DFT results

ordered In0.5Ga0.5Se, two-dimensional structure, parallel bilayer, Se-on-Se stacking
functional: HSE06+D3(BJ)
remark: doubtful
electron affinity: 3.90 eV

ZrS2 (space group #166), two-dimensional structure, 1 ML
functional: r2SCAN+D3(BJ)
surface electron affinity: 5.24 eV

RuInO4 (space group P2/c), (010) surface, 11.4 Å film
functional: hybrid DFT (HSE06)
remark: not the ground state
surface electron affinity: 4.89 eV

ScTlGeCl6, film with its surfaces parallel to the (11-20) planes, thickness ≈ 10 Å, indices referred to the ordered cell
functional: N12-SX
electron affinity: 2.96 eV

ordered SnTe0.5Se1.5 (space group #6), (20-1) slab, Sn termination above Se, Se, Sn and Te, from the bulk band edges
functional: r2SCAN+rVV10
surface electron affinity: 5.16 eV

SrGa2O4 (space group #14), (100) slab, O termination above O and Ga, from the bulk band edges
functional: DFT (r2SCAN)
surface electron affinity: 3.26 eV

ZrMoO5 (space group #15), (001) slab, a half-occupied layer of Zr termination above O, from the bulk band edges
functional: hybrid DFT (HSE06)
surface electron affinity: 5.30 eV

ordered Mg0.5Cd0.5S (space group #115), (001) slab, a half-occupied layer of Cd termination above S and Cd, from the bulk band edges
functional: DFT (r2SCAN)
surface electron affinity: 3.52 eV

ternary skutterudite Rh2Ge3Se3, (11-20) slab, Se termination above Ge2Se2, from the bulk band edges
functional: DFT (r2SCAN)
surface electron affinity: 4.16 eV

MnCrF4 (space group #14), (001) slab, F termination above F and MnCr, from the bulk band edges
functional: r2SCAN+U
surface electron affinity: 2.77 eV

NbMoO4 (space group #65), (111) slab, 2 O termination above NbMo, from the bulk band edges
functional: hybrid DFT (HSE06)
surface electron affinity: 4.13 eV

In2Te2S (space group #44), (010) slab, InTe termination above S, from the bulk band edges
functional: hybrid DFT (HSE06)
surface electron affinity: 4.47 eV

luzonite Ga0.75Al0.25As, (100) slab, a half-occupied layer of Ga termination above 2 As, from the bulk band edges
functional: DFT (r2SCAN)
surface electron affinity: 3.67 eV

MgAg2SiSSe3 (space group #8), (010) slab, film 12.2 angstroms in thickness
functional: DFT (r2SCAN)
surface electron affinity: 4.07 eV

BaCr2O7 (space group #15), (010) slab, 2 O termination above 4 O, 2 O and 2 Cr, from the bulk band edges
functional: DFT (r2SCAN)
surface electron affinity: 5.94 eV

LiMg2RuH7 (space group P63/mmc), (0001) surface, ending in LiH over 3 H, from the bulk band edges
functional: DFT (r2SCAN)
surface electron affinity: 1.36 eV

Sc2V4O9 (space group #13), (010) slab, 3 O termination above 4 O, from the bulk band edges
functional: hybrid DFT (HSE06)
surface electron affinity: 3.77 eV

Hg2P3Cl (space group #15), (100) slab, Hg termination above P, from the bulk band edges
functional: hybrid DFT (HSE06)
surface electron affinity: 4.04 eV

BaP8 (space group #2), (001) slab, P termination above P and BaP, from the bulk band edges
functional: DFT (r2SCAN)
surface electron affinity: 3.72 eV

BaSrZn2O2Se2 (space group #156), (10-10) slab, a half-occupied layer of Zn2O2 termination above SrSe, from the bulk band edges
functional: DFT (r2SCAN)
surface electron affinity: 2.38 eV

ZnSiAsP (space group Cc), (20-1) surface, ending in ZnP over SiAs, from the bulk band edges
functional: hybrid DFT (HSE06)
surface electron affinity: 3.74 eV

CsBa2Cr2F11 (space group I4/mmm), (101) surface, ending in half a plane of Cs over 2 F, from the bulk band edges
functional: r2SCAN+U
surface electron affinity: 1.62 eV

Aurivillius-phase Bi2W2O9 (space group #60), (100) slab, a half-occupied layer of O termination above O and W, from the bulk band edges
functional: DFT (r2SCAN)
surface electron affinity: 5.45 eV

γ-BaP2O6, (10-1) slab, 2 O termination above O, from the bulk band edges
functional: hybrid DFT (HSE06)
surface electron affinity: 0.99 eV